Calculated properties

orthorhombic CrNi2B4 (No. 71) was studied in r2SCAN, where its energy above hull equals 11 meV/atom, its cohesive energy equals 5.66 eV/atom, its states at Fermi level equals 0.33 per eV per atom, its unenhanced Sommerfeld coefficient equals 5.39 mJ/(mol K²) and its density equals 6.43 g/cm³.